BaCuAlSi₂ (barium copper aluminum silicide) [I4̄m2, no. 119], +0.8% uniaxial strain along [001]
functional: r2SCAN meta-GGA
frequency of the lowest Γ-point optical mode (negative values denote imaginary frequencies): 33.29 1/cm

PN₂F₅ [P1, no. 1], at 1.5 GPa
functional: HSE06+D3(BJ)
frequency of the lowest Γ-point optical mode (negative values denote imaginary frequencies): 39.76 1/cm

4H-Ag [P6₃/mmc, no. 194], +2.4% uniaxial strain along [11-20]
functional: GFN1-xTB (tight binding)
frequency of the lowest Γ-point optical mode (negative values denote imaginary frequencies): 46.04 1/cm

Mg2ScCu3 [P4/mmm]
functional: DFT (PBEsol)
frequency of the lowest Γ-point optical mode (negative values denote imaginary frequencies): 100.0 1/cm

Sc-Hf-Rh compound Sc₂HfRh₂ [P3̄m1, no. 164]
functional: DFT-LDA
frequency of the lowest Γ-point optical mode (negative values denote imaginary frequencies): 130.8 1/cm

Hf₆CuTeSe [P6̄, no. 174]
functional: SevenNet-l3i5 (machine-learned potential)
frequency of the lowest Γ-point optical mode (negative values denote imaginary frequencies): 55.19 1/cm

ZrPtS₂Se₂ [P3̄m1, no. 164]
functional: rVV10
frequency of the lowest Γ-point optical mode (negative values denote imaginary frequencies): 28.09 1/cm

Sc4InSiC2 [P-6m2]
functional: DFT (PBEsol)
frequency of the lowest Γ-point optical mode (negative values denote imaginary frequencies): 62.77 1/cm